DFT results

At the the Bethe-Salpeter equation (on r2SCAN's bands) level, ordered Ba0.5Sr0.5I2 in #29 shows a binding energy of the lowest singlet exciton by the Bethe-Salpeter equation of 0.700 eV, a separation of the lowest singlet from the first that isn't dark of 0.000 meV and a height of the lowest singlet exciton above the lowest triplet of 51.6 meV. According to the Bethe-Salpeter equation (on r2SCAN's bands), KGeBrCl2 in Pnma has a binding energy of the lowest singlet exciton by the Bethe-Salpeter equation of 1.037 eV, a height of the first bright exciton above the lowest singlet of 37 meV, a separation of the lowest singlet from the first that isn't dark of 37 meV, a total oscillator strength of the first bright exciton of 5.00 per nm³, a best-polarised oscillator strength of the first bright exciton of 15.0 per nm³ and a height of the lowest singlet exciton above the lowest triplet of 642.1 meV.